Calculated properties

r2SCAN run on CaLaGaO4 in #62 finished: bulk elastic modulus = 115 GPa
HSE06 run on C10H16CoO10 in #2 finished: computed minimum vertical gap between the valence and conduction bands = 4.13 eV
r2SCAN run on MoGaO4 in #65 finished: mean density of states in a window of roughly ±0.2 eV centred on EF = 0.203 states/eV per atom, Hill shear modulus = 119.7 GPa, Hill-averaged Young's modulus = 308.3 GPa, isotropic Poisson ratio (VRH) = 0.287, polycrystalline longitudinal sound velocity = 8.137 km s⁻¹, S-wave velocity of the polycrystalline material = 4.444 km s⁻¹
HSE06 run on cubic diamond (C), pair made of a substitutional oxygen atom and a lattice vacancy finished: complex binding energy (positive = bound) for O(C)^{+} + V(C)^{+} ⇌ (O(C)–V(C))^{2+} = 4.50 eV, complex binding energy (positive = bound) for O(C)^{+} + V(C)^{0} ⇌ (O(C)–V(C))^{+} = 4.94 eV, complex binding energy (positive = bound) for O(C)^{0} + V(C)^{0} ⇌ (O(C)–V(C))^{0} = 5.27 eV, complex binding energy (positive = bound) for O(C)^{0} + V(C)^{-} ⇌ (O(C)–V(C))^{-} = 4.57 eV, complex binding energy (positive = bound) for O(C)^{-} + V(C)^{-} ⇌ (O(C)–V(C))^{2-} = 3.80 eV
r2SCAN run on LaIrPtGa5 in #44 finished: mean Bader basin volume V_Bader of La = 22.5 Å3, mean Bader basin volume V_Bader of Ir = 23.6 Å3, mean Bader basin volume V_Bader of Pt = 23.8 Å3, mean Bader basin volume V_Bader of Ga = 15.7 Å3
r2SCAN run on MgHfSn2 in #166 finished: real relative permittivity (n² − k²) at 633 nm = 7.3, ε″(633 nm) = 34
r2SCAN+U run on NiTi2O5 in #63, (001) surface, terminated by O over TiO, from the bulk band edges finished: E_vac − E_VBM = 6.36 eV
HSE06 run on Mg3Cu4Al in P4/mmm (remark: doubtful: it includes the strain energy of another functional's geometry) finished: formation energy = -0.14 eV atom⁻¹
PBEsol run on Ca2PtAu in #38, uniaxial [100] strain of +2.4% finished: computed Eg = 0.00 eV
r2SCAN run on USF in #129 finished: formation energy = -2.89 eV atom⁻¹
PBEsol run on Gd2Fe2I in P63/mmc finished: formation energy = -0.54 eV atom⁻¹
r2SCAN run on La2PdPt3Al4 in #115 finished: 400–700 nm absorption cross section per volume of a sphere in water in the small-particle limit = 27 μm²/μm³, 700–1350 nm absorption cross section per volume of a sphere in water in the small-particle limit = 5.7 μm²/μm³
HSE06 run on BiOF in #166 finished: computed minimum direct band gap = 4.526 eV; vs lab value: BiOF (P4/nmm): band gap 3.6 eV (approximate value)
PBEsol run on Co5Pt4 in #139 finished: current-weighted MFP at 300 K = 28 nm, current polarization (j_maj − j_min)/(j_maj + j_min) = 89 %
r2SCAN run on CsBa2F5 in #139 finished: mean atomic volume = 22.1 Å^3/atom
r2SCAN with HSE06 band edges run on Ag2SiO3 in P212121, Cr on Ag's site, site 4a at 0.1 0.13 0.62, in equilibrium with the phases into which the crystal would decompose (remark: further charges may be stable) finished: formation energy at the VBM for charge state +2 = 2.17 eV, formation energy at the VBM for charge state +1 = 3.20 eV
r2SCAN run on La6Ir3In in #11 finished: mean atomic volume = 30.9 Å^3/atom
HSE06 run on ZrRh2Ni in #123 finished: C13 = 163.3 GPa, C33 = 337.7 GPa, C44 = 121.2 GPa, isotropic Poisson ratio (VRH) = 0.290, polycrystalline longitudinal sound velocity = 5.901 km s⁻¹, S-wave velocity of the polycrystalline material = 3.209 km s⁻¹
r2SCAN run on Bi14O16(SeO4)5 in #5 (remark: signs depend on the cell's orientation) finished: piezoelectric strain tensor component d14 = 1.9 pC/N, piezoelectric strain tensor component d16 = 7.7 pC/N, piezoelectric strain tensor component d21 = -2.5 pC/N, piezoelectric strain tensor component d22 = 8.0 pC/N, piezoelectric strain tensor component d23 = -3.3 pC/N, piezoelectric strain tensor component d25 = 6.0 pC/N
r2SCAN run on Zr2Ni2GaBi in #122, (112) surface, terminated by Zr over Zr and 2 Ni and, on the other side, terminated by GaBi over 2 Ni finished: surface energy averaged over both terminations = 1.69 J/m^2, half the trace of the mean surface stress tensor (tensile positive) = 1.2 N/m
PBEsol run on V3Nb2Al in #123 finished: mean atomic volume = 14.9 Å^3/atom
r2SCAN run on W4AlSe8 in #216 finished: mean atomic volume = 20.6 Å^3/atom
r2SCAN run on Mg3GeN in #221 finished: reflection dip wavelength λ_dip = 520 nm, dip reflectivity R_dip = 10 %
r2SCAN run on CaLaNS in #160 finished: Froehlich coupling parameter of the electron polaron = 1.57, electron polaron binding energy = 85 meV, e⁻ polaron eff. mass = 0.89 m_e, effective LO phonon energy ħω_LO = 53 meV